HSE06 predicts that Ti3Ir2NiAl3 (P-62m, #189) (biaxial ε_∥ = +4.5%, (0001) plane) has a lowest optical phonon at the zone centre (negative if imaginary) of 90.50 cm⁻¹.
PET-MAD-S 1.6+D3(BJ) (machine-learned potential) gives C5As4 (R3c, #161) a lowest optical phonon at the zone centre (negative if imaginary) of 44.24 cm⁻¹.
r²SCAN predicts that beta-Sn (uniaxial [001] strain of -1%) has a lowest optical phonon at the zone centre (negative if imaginary) of 47.26 cm⁻¹.
MACE-MPA-0 (machine-learned potential) predicts that ScHfAg (Pnma, #62) has a lowest optical phonon at the zone centre (negative if imaginary) of 56.11 cm⁻¹.
HISS gives MgSc2ZrO (P4/mmm, #123) a lowest optical phonon at the zone centre (negative if imaginary) of 198.5 cm⁻¹.
PET-OMat-S (machine-learned potential) gives InBiS2 (P2/c) a lowest optical phonon at the zone centre (negative if imaginary) of 10.63 cm⁻¹.
rev-vdW-DF2 gives Ta3In (P4/mmm, #123) (biaxial ε_∥ = -1.2%, (100) plane) a lowest optical phonon at the zone centre (negative if imaginary) of 107.2 cm⁻¹.
HSE06 gives Ba2CuZn (R3m, #160) a lowest optical phonon at the zone centre (negative if imaginary) of 37.21 cm⁻¹.
PBEsol gives HgCd3Se3Te (P3m1, #156) a lowest optical phonon at the zone centre (negative if imaginary) of 20.04 cm⁻¹.
PBEsol predicts that half-Heusler GdPdSb has a lowest optical phonon at the zone centre (negative if imaginary) of 141.8 cm⁻¹.
PBEsol predicts that L21 FeCo2Ge (uniaxial ε_[110] = +2.4%, ε_⊥ = 0) has a lowest optical phonon at the zone centre (negative if imaginary) of 187.0 cm⁻¹.
PBEsol predicts that K2CaTe2 (Ibam) has a lowest optical phonon at the zone centre (negative if imaginary) of 26.77 cm⁻¹, a mean electronic relative permittivity of 4.031 and a long-wavelength refractive index (mean over directions) of 2.008.
r²SCAN gives Cs2NaRhF6 (Fm-3m, #225) ((001)-plane biaxial strain: +4.5%, cell clamped out of plane) a lowest optical phonon at the zone centre (negative if imaginary) of 64.91 cm⁻¹, a mean electronic relative permittivity of 2.374, a long-wavelength refractive index (mean over directions) of 1.541 and a birefringence (extraordinary less ordinary index) of -0.003.
PET-OMAD-S (machine-learned potential) predicts that ZnIr2S4 (Fd-3m, #227) has a lowest optical phonon at the zone centre (negative if imaginary) of 102.2 cm⁻¹, a mean lattice thermal conductivity at 300 K of 29.85 W/(m K) and a mean lattice thermal conductivity at 300 K with a single isotope of each element of 30.92 W/(m K).
HSE06 gives Zr2AlC MAX phase (P63/mmc) a lowest optical phonon at the zone centre (negative if imaginary) of 70.85 cm⁻¹.
r²SCAN+D3(BJ) gives TeAsCl (P6_3mc, #186) (uniaxial [1-100] strain of +1.2%) a lowest optical phonon at the zone centre (negative if imaginary) of 24.48 cm⁻¹.